DFT results

amorphous hafnium tantalum niobium oxide (Ta/(Hf+Ta+Nb) = 0.31, Nb/(Hf+Ta+Nb) = 0.11) by r2SCAN meta-GGA (remark: a learned potential made the glass) => static k value 18.771
Hf2RhIrAs2 [Pm], substitutional Ge on the As site, 1b site (0.62, 0.5, 0.38), under growth conditions most favorable to the defect by r2SCAN with HSE06 band edges => formation energy at the VBM for charge state 0 0.30 eV, formation energy at the VBM for charge state -1 0.32 eV